Computed values

Formula  Symmetry  Method  Result
GaSc₂F₉  P-3m1  r2SCAN  electron mass (in the ab plane) 4.6 m_e; electron mass (along c) 30 m_e
UY₂Tl₂S₆  C2/m  r2SCAN+rVV10  electron mass (at 2° from a) 6.4 m_e; electron mass (along b) 7.6 m_e; electron mass (at 2° from the normal to the ab plane) 26 m_e
KLiCdO2  C2/m  r2SCAN  electron mass (at 3° from [10−1]) 0.38 m_e; electron mass (along b) 0.40 m_e; electron mass (at 16° from [101]) 0.52 m_e
Hg9(AsO4)4  R3c  r2SCAN  electron mass (in the ab plane) 1.8 m_e; electron mass (along c) 0.66 m_e
Ta₃PuCs₂O₁₂  R-3m  r2SCAN  electron mass (in the ab plane) 2.6 m_e; electron mass (along c) 1.4 m_e
TiRbSeS₂  P-1  r2SCAN+rVV10  electron mass (at 7° from a) 0.86 m_e; electron mass (at 6° from the normal to the ab plane) 2.4 m_e; electron mass (at 11° from the normal to the ac plane) 11 m_e
Np₃CmO₈  R-3m  r2SCAN  electron mass (in the ab plane) 4.2 m_e; electron mass (along c) 5.3 m_e
TcVNaS₃  P-1  r2SCAN  electron mass (at 13° from c) 0.48 m_e; electron mass (at 10° from the normal to the bc plane) 4.0 m_e; electron mass (at 9° from the normal to the ac plane) 4.5 m_e
RbPd2S3  R-3m  r2SCAN  electron mass (in the ab plane) 0.40 m_e; electron mass (along c) 1.2 m_e
MnMgI₄  C2/m  r2SCAN+U+rVV10  electron mass (along b) 0.49 m_e
α-VBiPbO₅  -  r2SCAN  electron mass (at 17° from c) 3.2 m_e; electron mass (at 18° from [110]) 4.2 m_e; electron mass (at 16° from [1−10]) 6.5 m_e
U₃NiNa₄N₈  C2/m  r2SCAN  electron mass (at 3° from a) 3.1 m_e; electron mass (along b) 5.3 m_e; electron mass (at 3° from the normal to the ab plane) 19 m_e
PaSrK₂Se₄  P2/m  r2SCAN+rVV10  electron mass (along b) 2.6 m_e; electron mass (at 17° from [101]) 14 m_e; electron mass (at 14° from [10−1]) 44 m_e
C18H16O5S  P-1  r2SCAN+rVV10  electron mass (at 29° from [110]) 4.4 m_e; electron mass (at 20° from [1−10]) 7.2 m_e; electron mass (at 8° from the normal to the ab plane) 39 m_e
ZnSeO₃ (zinc selenite)  Pbca  r2SCAN  electron mass (along b) 1.0 m_e; electron mass (along a) 1.3 m_e; electron mass (along c) 1.6 m_e
PaCs₃Te₄  Cmmm  r2SCAN+rVV10  electron mass (along c) 2.6 m_e